According to r2SCAN+U, Tl2InPuBr6 in P21/c has a principal EFG component Vzz at the Tl site of 5.02 ×10²¹ V/m², a ηQ(Tl) of 0.40, a principal EFG component Vzz at the In site of 1.78 ×10²¹ V/m², a ηQ(In) of 0.62, a magnitude of CQ(In) of 33.3 MHz and a position of the highest-frequency peak in the indium NQR spectrum of 5.37 MHz.

At the r²SCAN level, Ba3NiON2 in P4/mmm shows a stiffness matrix element C11 of 106 GPa, a stiffness matrix element C12 of 41.4 GPa, a stiffness matrix element C13 of 44.2 GPa, a stiffness matrix element C33 of 146 GPa, a stiffness matrix element C44 of 21.4 GPa and a stiffness matrix element C66 of 39.1 GPa.